Calculated properties

Mg₂Pd₂Ga [C2/c, #15] by r²SCAN => mean net atomic charge of Mg from Bader analysis 1.57 e, mean net atomic charge of Pd from Bader analysis -1.50 e, mean net atomic charge of Ga from Bader analysis -0.14 e